| Compound | Space group | Theory | DOS within ~0.4 eV of EF [states/eV per atom] |
|---|---|---|---|
| IrRh2Ga3 | P4/mmm | HSE06 | 0.287 |
| Ca₂ReRh₃ | R3̄m, No. 166 | PBEsol | 0.598 |